Simulation summary

laurite (RuS2), F_S | DD-RSH-CAM | (+/0) CTL above the VBM 0.96 eV | (+/0) CTL below the CBM 0.69 eV
TiSnO4 [I41md], Cl on O's site, site 8b at 0 0.2 0.24 | r²SCAN with HSE06 band edges (remark: further charges may be stable) | (+/0) CTL above the VBM 3.24 eV
amorphous GeO2, Mn on Ge's site, mean over sites | DFT-r2SCAN (remark: the same calculation in HSE06 failed its lab check; a learned potential made the glass) | (+/0) CTL above the VBM 1.43 eV | (0/-) CTL above the VBM 2.67 eV | (-/2-) CTL above the VBM 4.32 eV
BaPtCl6 [C2/c, no. 15], V_Ba | r²SCAN+rVV10 with HSE06 band edges | (-/2-) CTL above the VBM 1.71 eV | (-/2-) CTL below the CBM 1.39 eV